DFT results

We ran HSE06+SOC on the junction between In0.375Ga0.625P and AlAs0.25P0.75 grown on GaAs(001) and found that its CBO (AlAs0.25P0.75 relative to In0.375Ga0.625P) is -0.438 eV, its VBO (In0.375Ga0.625P relative to AlAs0.25P0.75) is 0.357 eV, its theoretical band gap E_g of In0.375Ga0.625P is 1.95 eV and its theoretical band gap E_g of AlAs0.25P0.75 is 1.87 eV.

We ran r2SCAN+U, with HSE06's ε∞ on Sr4V4O11 (Cmmm) (remark: relaxed again into space group C2/m) and found that its ε(0) is 28.1.

When K in an interstitial position in m-ZrO2 is calculated with DD-RSH-CAM (remark: further charges may be stable), the zero-phonon line for hole capture in charge state 0 is 5.46 eV, the d_FC (hole capture, initial charge state 0) is 0.74 eV, the photoluminescence peak energy for radiative recombination of a valence-band hole with the defect in charge state 0 is 4.72 eV and the emission bandwidth at 300 K for hole capture by a center of charge 0 is 0.58 eV.

When BaPt6Sb4 (I-42m) is calculated with DFT (r2SCAN), the nearest-neighbour Pt–Sb distance is 2.58 Å, the nearest-neighbour spacing d(Pt–Pt) is 2.86 Å and the nearest-neighbour Ba–Sb distance is 3.31 Å.

We ran PET-OMat-S (machine-learned potential) on a (010)-oriented MgCd3HgTe5 surface (Cm) (film 9.2 angstroms in thickness) and found that its γ_surf is 0.19 J/m^2.

When cubic Cr3B7O13I boracite is calculated with r2SCAN+U (remark: without LO-TO splitting), the highest phonon wavenumber at q = 0 (without LO–TO splitting) is 1224 cm^-1.

We ran DFT (r2SCAN) on the Mössbauer hyperfine parameters of 119Sn in Sr2PtSn6 (Amm2) and found that its site-averaged isomer shift δ_IS (CaSnO3 or SnO2 reference) is 2.14 mm/s.

When free carriers (electrons) in ThGa2 (I41/amd) is calculated with HSE06+SOC, the (S²σ/τ)_max at T = 300 K subject to abs(S) ≥ 100 μV/K is 69 ×10¹⁰ W/(m K² s).

When Ba2Pd6ZnIn (R-3) is calculated with DFT (r2SCAN), the 5p orbital population per Ba atom (occupied states) is 6.0, the barycentre of the filled part of the Ba 5p band referenced to the Fermi energy is -13.89 eV, the 4d orbital population per Pd atom (occupied states) is 9.5, the barycentre of the filled part of the Pd 4d band referenced to the Fermi energy is -2.63 eV, the 3d orbital population per Zn atom (occupied states) is 10 and the barycentre of the filled part of the Zn 3d band referenced to the Fermi energy is -7.18 eV.

We ran DFT (r2SCAN) on WRh6Sb (P4/mmm) and found that its imaginary part of the dielectric constant due to interband transitions at 3 eV is 25 and its imaginary part of the dielectric constant due to interband transitions at 5 eV is 8.0.

When Ba4Fe3Se10 (P21/c) is calculated with r2SCAN+rVV10, the bulk/shear modulus ratio is 1.82, the longitudinal sound velocity is 3.58 km s⁻¹, the v_t is 2.02 km s⁻¹, the average elastic wave velocity v_m is 2.24 km s⁻¹, the Debye temperature (Θ_D) is 223 K and the minimum lattice thermal conductivity is 0.47 W/(m K).

When LaPdAuGa2 (P4/nmm) is calculated with DFT (r2SCAN), the bulk modulus K is 104 GPa.

We ran r2SCAN+rVV10 on Cs3Cd2GeCl9 (P-3m1) and found that its conduction-band density-of-states effective mass is 0.31 m_e, its electron effective density of states (Nc) at 300 K is 4.4e+18 cm^-3, its energy of the next conduction band above the lowest one is 1.83 eV, its hole effective mass m_p* is 0.77 m_e, its hole DOS mass m_dh is 1.2 m_e and its hole effective density of states (Nv) at 300 K is 3.3e+19 cm^-3.

When Na2AlFeO4 (P2/m) is calculated with DFT (r2SCAN), the unit cell dimension a is 5.109 Å, the cell length b is 2.945 Å, the unit-cell parameter c is 5.551 Å, the ρ_calc is 4.024 g/cm^3, the ⟨d_NN⟩ is 2.055 Å and the β (conventional cell) is 107.7 degrees.

When manganese dissolved at low concentration in Zr2Ga3 (Fdd2) is calculated with DFT (r2SCAN) (remark: it replaces Ga), the solution energy referenced to the solute chemical potential at saturation is 0.30 eV, the volume change of the host lattice is 0.9 Å³ per solute atom and the magnetic moment m of the solute is 3.5 μB.

When VSe2 (R-3m) is calculated with HSE06+D3(BJ), the net magnetic moment μ is 0.37 μB per atom.

When Na2U2O7 (C2/m) is calculated with DFT (r2SCAN), the hole eff. mass (9° from bc-plane normal) is 2.6 m_e, the hole eff. mass (b direction) is 4.8 m_e and the m_h at 9° to [001] is 6.0 m_e.

When melt-quenched amorphous Zn0.6Ga0.15Sn0.14In0.11O1.27 is calculated with r2SCAN+rVV10 (remark: a learned potential made the glass), the specific heat capacity in the harmonic approximation at 100 K is 0.205 J/g·K, the specific heat capacity in the harmonic approximation at 150 K is 0.295 J/g·K, the specific heat capacity in the harmonic approximation at 200 K is 0.364 J/g·K, the specific heat capacity in the harmonic approximation at 250 K is 0.414 J/g·K, the specific heat capacity in the harmonic approximation at 300 K is 0.449 J/g·K and the specific heat capacity in the harmonic approximation at 400 K is 0.494 J/g·K.

We ran DFT (r2SCAN) on CaPd6Au5 (Immm) and found that its nearest-neighbour Pd–Au distance is 2.76 Å and its nearest-neighbour Ca–Pd distance is 2.87 Å.

When Ca2SnO2Se2 (C2/m) is calculated with DFT (r2SCAN) (remark: elastically unstable), the second-order elastic constant C11 is 115 GPa, the second-order elastic constant C12 is 30.1 GPa, the second-order elastic constant C13 is 42.0 GPa, the second-order elastic constant C22 is 125 GPa, the second-order elastic constant C23 is 28.6 GPa and the second-order elastic constant C33 is 81.7 GPa.

We ran DFT (r2SCAN) on a (10-10)-oriented Sr5Ta4O15 surface (P-3c1) (top layer O, then Sr2TaO2) and found that its energy of filled surface states above the top of the valence band is 0.25 eV and its half the trace of the surface stress tensor (tensile positive) is -0.2 N/m.

When Sc2Se2Te (Immm) is calculated with DFT (PBEsol), the unit cell dimension a is 3.910 Å, the cell length b is 5.320 Å, the unit-cell parameter c is 12.40 Å, the ρ_calc is 4.833 g/cm^3, the ⟨d_NN⟩ is 2.707 Å and the mean interatomic distance between scandium and its 6 nearest neighbouring atoms is 2.737 Å.

When Ru2Rh (Cm) is calculated with DFT (r2SCAN), the hyperbolic spectral bandwidth Δ(ħω) is 0.00 eV and the mean ε2 over 800–2500 nm (interband only, no Drude term) is 75.

When IrNb9S20 (P-1) is calculated with r2SCAN+rVV10, the heat of formation is -1.11 eV/atom.